DFT results

crystal, symmetry, system, method, remark, electronic specific heat coefficient [mJ/(mol K²)], observed
Ta5VN6, P-6, -, PBEsol+DMFT, -, 2.76, -
Ag4Ni5, "I4/mmm, #139", -, PBEsol+DMFT, -, 88.299, -
LaCo2SbAs, "Fmm2, #42", -, PBEsol+DMFT, -, 42.180, -
NdFe2Si2(101) surface, "I4/mmm, #139", 3.7 Å thin film, PBEsol+DMFT, -, 31.635, -
TiFe3Al2, "P4/mmm, #123", -, PBEsol+DMFT, -, 30.210, -
H-phase Ti2AlC, -, -, PBEsol+DMFT, -, 3.384, "Sommerfeld coefficient 4.6 mJ/(mol K²) (MAX phase, low-temperature heat capacity)"
MoWSiGe3, "Amm2, #38", 1/1 superlattice, PBEsol+DMFT, -, 1.812, -
HfTi2V2N5(110) surface, "I4/mmm, #139", 6.3 Å thin film, PBEsol+DMFT, -, 41.56, -
WTiSe4, "Cmmm, #65", -, PBEsol+DMFT, -, 12.126, -
Sc2NiZn3, R-3m, -, PBEsol+DMFT, -, 9.630, -
Sr2Rh4NiBi3, "P-4m2, #115", -, PBEsol+DMFT, -, 24.55, -
Ru3PtNi2, "P3m1, #156", -, PBEsol+DMFT, -, 31.680, -
NiAu2Ag, "Cm, #8", -, PBEsol+DMFT, -, 10.652, -
NbCoNiAl, "F-43m, #216", -, PBEsol+DMFT, -, 17.268, -
Hf2MoPd, P4/mmm, -, PBEsol+DMFT, -, 6.772, -
LaRhNiZn, "R3m, #160", -, PBEsol+DMFT, -, 7.348, -
La5CoAu2(010) surface, "Pbam, #55", 12.4 Å thin film, PBEsol+DMFT, -, 14.648, -
CrFeIr6, "Pmma, #51", -, PBEsol+DMFT, not the ground state, 41.152, -
In2CoNi9, "P4/mmm, #123", -, PBEsol+DMFT, -, 142.3, -
Ni5SnAs2, "Immm, #71", -, PBEsol+DMFT, -, 16.416, -
Mo3Se4, R-3m, on the lattice of Bi3Se4, PBEsol+DMFT, -, 19.915, "unstrained Mo6Se8 (Chevrel, R-3): Sommerfeld coefficient 47 mJ/(mol K²) (heat capacity)"
YCo2Ga2, "I4/mmm, #139", -, PBEsol+DMFT, -, 7.655, -
TiCrAs, "P-62m, #189", -, PBEsol+DMFT, -, 5.811, -
Zr4Co3NiSi4, I-42m, +1.5% biaxial strain in the (001) plane, PBEsol+DMFT, -, 69.18, -